* LaSbO4 [P21/c, no. 14]: r²SCAN with spin–orbit coupling r2SCAN Eg w/ SOC 3.88 eV
* Sr5In2As6 [Pbam, no. 55]: r²SCAN with spin–orbit coupling r2SCAN Eg w/ SOC 0.44 eV
* Ca2PtSnO6 [P21/c, no. 14]: r²SCAN with spin–orbit coupling r2SCAN Eg w/ SOC 1.53 eV
* LaAgBr4 [C2/m, no. 12]: r²SCAN with spin–orbit coupling r2SCAN Eg w/ SOC 2.72 eV